First-principles data

crystal, space group, functional, conventional cell volume [Å³], number of atoms in the cell
monoclinic HfLi2Na2O4, "C2/m, No. 12", PBEsol, 214.3, 18